{"compound": "PbI2", "space_group": "Pnma", "method": "r2SCAN+rVV10", "hole mass in the heaviest direction [mₑ]": 3.57, "holes' distance to the next band at their edge [eV]": 0.00, "electrons' least distance to the next band, among the states near their edge [eV]": 0.04, "holes' least distance to the next band, among the states near their edge [eV]": 0.00, "mean mass of the heavier carrier [mₑ]": 2.14, "ratio of the heavier carrier's mean mass to the lighter one's": 4.59}
{"compound": "rhombohedral Sb", "space_group": "R-3m", "method": "SevenNet-0 (machine-learned potential)", "lowest optical phonon at the zone centre (negative if imaginary) [cm⁻¹]": 97.23}
{"compound": "Ba2SrTi3O9", "space_group": "Cmmm", "system": "-1% biaxial strain in the (001) plane", "method": "DFT-PBEsol", "computed smallest direct gap [eV]": 1.913}
{"compound": "YInSe", "space_group": "P4/nmm", "method": "r2SCAN+rVV10", "magnetic moment [μB/atom]": 0.00}
{"compound": "antifluorite Li2S", "space_group": "Fm-3m", "system": "+2.4% biaxial strain in the (111) plane", "method": "GLLB-SC", "electron effective mass [m_e]": 0.43}
{"compound": "HfNbSi", "space_group": "P3m1", "method": "DFT-PBEsol", "elastic constant C13 [GPa]": 111.4, "elastic constant C33 [GPa]": 237.2, "elastic constant C44 [GPa]": 66.59, "Drude plasma energy (mean over directions) [eV]": 4.430, "Drude plasma energy (in the basal plane) [eV]": 4.811, "Drude plasma energy (along c) [eV]": 3.547}
{"compound": "AuCu3Sn4", "space_group": "P2/m", "system": "+1.5% uniaxial strain along [100]", "method": "DFT-PBEsol", "energy relative to the unstrained cell [meV/atom]": 1.564, "uniaxial stress, positive in tension [GPa]": 1.880}
{"compound": "U2Sc", "space_group": "P6/mmm", "method": "DFT-r2SCAN", "magnetic moment [μB/atom]": 0.00}
{"compound": "Zn(OH)F", "space_group": "Pnma", "method": "r2SCAN+rVV10", "density [g/cm³]": 4.59, "energy above competing phases [meV/atom]": 28, "cohesive energy [eV/atom]": 3.76}
{"compound": "tetragonal SiS2", "method": "vdW-DF-cx", "formation energy [eV/atom]": -0.67, "measured": "SiS2 (Ibam): formation enthalpy = -250.6 kJ/mol (298 K)"}
{"compound": "spinel HgCr2O4", "method": "DFT-r2SCAN", "density [g/cm³]": 7.47, "energy above competing phases [meV/atom]": 46, "cohesive energy [eV/atom]": 4.52, "measured": "density = 7540 kg/m³ (cubic F)"}
{"compound": "Sc3SbO7", "space_group": "R-3c", "method": "DFT-r2SCAN", "formation energy [eV/atom]": -3.00}
{"compound": "antifluorite Mg2Si", "system": "+3% uniaxial strain along [001]", "method": "DFT-PBE", "remark": "doubtful: the gap is so narrow that the bands may be crossed or inverted", "computed band gap [eV]": 0.14, "measured": "unstrained Mg2Si (cubic, Fm-3m): band gap = 0.77 eV"}
{"compound": "tetragonal Cs2AgBiBr6", "method": "r2SCAN+rVV10", "electron effective mass [m_e]": 0.33}
{"compound": "LiFeIn2O5", "space_group": "P3m1", "method": "r2SCAN+U", "formation energy [eV/atom]": -1.88}
{"compound": "ZnTe, doped with 10^16.5 cm⁻³ N, grown at 900 °C with anion share 0", "method": "VASP (PBEsol)", "log10 of the holes per cm³": 17.82, "acceptor level [eV]": 0.0447}